α-quartz silicon dioxide (space group No. 154), -2% (0001) biaxial strain / SCAN+rVV10 / computed band gap: 6.70 eV [expt.: unstrained SiO2 (α-quartz, P3121): band gap 8.9 eV]
tetragonal AlWNb2 (space group No. 123) / MS2 / computed band gap: 0.00 eV
orthorhombic GaAc3Si3 (space group No. 44) / HSE / computed band gap: 0.00 eV
rhombohedral Mo5Al2 (space group No. 166) / MS0 / computed band gap: 0.00 eV
TiSSe (space group P-3m1) / vdW-DF3-opt2 / computed band gap: 0.00 eV
SeOF2 (space group P21) / HSE / computed band gap: 5.93 eV
monoclinic Al3GaRh2Sc2 (space group No. 8) / r²SCAN / computed band gap: 0.00 eV
tetragonal Sc7ZrSb4 (space group No. 121) / HSE / computed band gap: 0.00 eV